Calculated properties

At the PET-OMat-S (machine-learned potential) level, La₅YAu₄Hg₂ (I4mm, tetragonal) shows an average volume per atom of 27.4 Å3/atom.
At the PET-MAD-S 1.6 (machine-learned potential) level, Be₄Mg₂SeTe₅ (Cm, monoclinic) (at 1 GPa) shows an average volume per atom of 24.5 Å3/atom.
According to WC, Y₃Rh₂Ag (P4/mmm, tetragonal) (-1.5% biaxial strain in the (001) plane) has an average volume per atom of 20.4 Å3/atom.
According to r²SCAN, Y2NbPd9 (P4/mmm) has an average volume per atom of 16.5 Å3/atom.
According to PET-MAD-S 1.6 (machine-learned potential), Ba₂Cd₂Au₄ZnCu (C222, orthorhombic) has an average volume per atom of 24.0 Å3/atom.
According to r²SCAN+rVV10, NaCl-type SrTe has an average volume per atom of 37.0 Å3/atom.
According to r²SCAN, Ag₂ScInO₄ (P3̄m1, trigonal) has an average volume per atom of 14.3 Å3/atom.
At the r²SCAN+rVV10 level, HfNAt (Pmmn, orthorhombic) shows an average volume per atom of 24.8 Å3/atom.
At the r²SCAN level, Ni₂Zn₃Si (Fd3̄m, cubic) shows an average volume per atom of 12.4 Å3/atom.
According to PET-OMat-S (machine-learned potential), Ga₄Si₂SeS (I4̄, tetragonal) has an average volume per atom of 23.1 Å3/atom.
According to r²SCAN, BaMgZn₂Si₂ (P3̄m1, trigonal) has an average volume per atom of 21.3 Å3/atom.
At the r²SCAN+rVV10 level, Rb₃Ba₂NpTe₆ (C2/m, monoclinic) shows an average volume per atom of 42.5 Å3/atom.